Q: What does SevenNet-l3i5 (machine-learned potential) give for L12 MnZn$_{3}$ (remark: not the ground state)?
A: The unit-cell volume (Z = 1) is 55.97 Å³ and the volume per atom is 13.99 Å³.